Calculated properties

compound & space group & system & method & remark & result \\
\hline
ordered Sn$_{0.5}$Si$_{0.5}$Se$_2$ & P$\bar{4}$2c & mobile holes (h⁺) & r²SCAN + SOC & The undoped crystal's own electrons and holes change the coefficient by 10 μV/K or more up to 10¹⁸ per cm³ at 600 K and up to 10¹⁹ at 900 K, and the second set's often at heavier doping and lower temperature too. Those values, of which some even have their sign reversed, hang on the gap, and on giving electrons and holes the same relaxation time. r2SCAN usually makes a gap too narrow. HSE06 gives these bands a gap of 1.22 eV & thermoelectric power (TEP) at 600 K with doping of 1e+18 per cubic centimetre 645 μV K⁻¹; thermoelectric power (TEP) at 600 K with doping of 1e+19 per cubic centimetre 551 μV K⁻¹; thermoelectric power (TEP) at 600 K with doping of 1e+20 per cubic centimetre 354 μV K⁻¹; thermoelectric power (TEP) at 600 K with doping of 1e+21 per cubic centimetre 158 μV K⁻¹ \\
Mg$_2$Hg$_2$RhNi & C2 & - & DFT-PBEsol & - & enthalpy of formation -0.21 eV per atom \\
KZn(CO3)F & P-6c2 & at 300 K & DFT-r2SCAN & - & median group speed of heat-conducting phonon modes 2.4 km/s \\
(10$\bar{1}$1) CaPt$_5$ surface & P6/mmm & outermost layer half a plane of Pt, subsurface CaPt$_2$ & DFT-r2SCAN & - & vacuum work function 4.56 eV \\